Ca2MgNi2 (Immm) / HSE06 / volume of the unit cell: 211.2 Å³ / number of formula units Z: 2
C1 Ge3 Sn4 (No. 6) / PET-OMAD-S (machine-learned potential) / unit cell volume: 200.2 Å³ / number of formula units Z: 1